monoclinic Ba₂Cu₂Cd₂S₅ in #12, substitutional Li impurity at the Cd site (Li_Cd), defect formation energy minimized over growth conditions; r2SCAN with HSE06 band edges (remark: further charges may be stable); defect formation energy at the valence band maximum (q = +1): 1.03 eV; defect formation energy at the valence band maximum (q = 0): 0.54 eV; defect formation energy at the valence band maximum (q = -1): 0.85 eV
ScZr2Cu in I4/mmm; DFT-r2SCAN; net magnetization: 0.034 T; DOS spin polarization at EF: 3 %
hexagonal PrRhIn in #189; DFT-r2SCAN; intensity reflection coefficient at 450 nm: 57 %; intensity reflection coefficient at 550 nm: 53 %; intensity reflection coefficient at 633 nm: 49 %; intensity reflection coefficient at 650 nm: 48 %
tetragonal Zr₃Zn₂Sn in #123; optB86b-vdW; computed band gap: 0.0 eV
orthorhombic Ti₃Co₄Ge₄ in #71; DFT-r2SCAN; titanium 3d density of states at the Fermi energy per eV per titanium atom: 0.65; cobalt 3d density of states at the Fermi energy per eV per cobalt atom: 0.52; germanium 4s density of states at the Fermi energy per eV per germanium atom: 0.009; germanium 4p density of states at the Fermi energy per eV per germanium atom: 0.12
monoclinic K₂TeI₆ in #14; DFT-HSE06; optical permittivity ε_opt: 5.07; refr. index: 2.25; Δn: 0.022; reflectance R (hν < Eg): 0.148; electronic contribution to the polarizability: 50.9 Å³ per formula unit
tetragonal BaMg₂Pb₂ in #129; HSE06 + spin-orbit coupling; intrinsic carrier concentration at room temperature: 7e+20 per cm³; intrinsic carrier concentration at 600 K: 7.2e+20 per cm³; intrinsic carrier concentration at 900 K: 7.6e+20 per cm³
tetrataenite (FeNi); DFT-r2SCAN; logarithmic derivative of the magnetic moment with respect to volume: 0.59; bulk modulus B: 192 GPa
BF2 in P21/c; DFT-HSE06; onset energy of strong light absorption (abs. coeff. 10/μm): 7.010 eV; R(589 nm): 2.637 %; refractive index at a wavelength of 589 nm: 1.388; optical extinction coefficient at a wavelength of 589 nm: 0.000; refractive index at a wavelength of 193 nm: 1.530; optical extinction coefficient at a wavelength of 193 nm: 0.000
tetragonal LaPdP in #109; DFT-r2SCAN; lanthanum 5d density of states at the Fermi energy per eV per lanthanum atom: 0.54; lanthanum 4f density of states at the Fermi energy per eV per lanthanum atom: 0.055; palladium 4d density of states at the Fermi energy per eV per palladium atom: 0.11; phosphorus 3p density of states at the Fermi energy per eV per phosphorus atom: 0.16
CsTlSiSe2S in C2/m; r2SCAN+rVV10; density of states effective mass for electrons: 1.9 m_0; conduction-band effective DOS at room temperature: 6.7e+19 per cm³; gap to the next-higher conduction band: 0.39 eV; hole effective mass mp*: 1.6 m_0; mh* (DOS): 3.3 m_0; NV (300 K): 1.5e+20 per cm³
Pr(SO4)(OH) in P21/c; DFT-r2SCAN; phonon cutoff frequency: 3686 1/cm; phonon band center: 617 1/cm; Debye temperature from the first moment of the phonon density of states: 1184 K; width of the widest forbidden frequency range between phonon bands: 2426 1/cm; vibrational zero-point energy: 114.8 meV atom⁻¹; cv at 298 K: 0.494 kJ/(kg K)
orthorhombic La₂PdN in #63; DFT-r2SCAN; single-crystal elastic constant C44: 43.1 GPa; single-crystal elastic constant C55: 40.0 GPa; single-crystal elastic constant C66: 30.5 GPa
Al2Ge2O7 in C2/c; r2SCAN0 (remark: without LO-TO splitting); ω_max(Γ): 1020 1/cm
tetragonal Ba₄SnS₅ in #79; r2SCAN+rVV10; single-crystal elastic constant C16: -11.0 GPa
TiV3(PO4)6 in R3; r2SCAN+U; net magnetization: 0.027 T